## amorphous Hf67La33 oxynitride with 36% N
r2SCAN+rVV10 results
remark: a learned potential made the glass
mean Born charge of Hf: 4.65 e
mean Born charge of La: 4.28 e
mean Born charge of N: -3.29 e
mean Born charge of O: -2.69 e

## Zr0.6La0.4O1.096N0.47 glass
r2SCAN+rVV10 results
remark: a learned potential made the glass
mean Born charge of La: 4.21 e
mean Born charge of N: -3.31 e
mean Born charge of O: -2.74 e
mean Born charge of Zr: 4.76 e

## Si0.59Sr0.24B0.17O0.607N0.712 glass
r2SCAN+rVV10 results
remark: a learned potential made the glass
mean Born charge of B: 1.84 e
mean Born charge of N: -2.20 e
mean Born charge of O: -1.92 e
mean Born charge of Si: 3.14 e
mean Born charge of Sr: 2.47 e

## 61.1ZnO-20.8In2O3-18.1Ga2O3 glass (mol%)
r2SCAN+rVV10 results
remark: a learned potential made the glass
mean Born charge of Ga: 2.92 e
mean Born charge of In: 3.23 e
mean Born charge of O: -2.07 e
mean Born charge of Zn: 2.11 e

## Sb48Te29Se23 glass
r2SCAN+rVV10 results
remark: a learned potential made the glass
mean Born charge of Sb: 2.66 e
mean Born charge of Se: -2.72 e
mean Born charge of Te: -2.30 e

## amorphous Si53N30H17 at 2.178 g/cm³
r2SCAN+rVV10 results
remark: a learned potential made the glass
mean Born charge of H: -0.36 e
mean Born charge of N: -2.74 e
mean Born charge of Si: 1.68 e

## 59Ta2O5-41La2O3 glass (mol%)
r2SCAN+rVV10 results
remark: a learned potential made the glass
mean Born charge of La: 4.38 e
mean Born charge of O: -2.46 e
mean Born charge of Ta: 5.69 e

## 79ZrO2-21BaO glass (mol%)
r2SCAN+rVV10 results
remark: a learned potential made the glass
mean Born charge of Ba: 2.84 e
mean Born charge of O: -2.51 e
mean Born charge of Zr: 4.94 e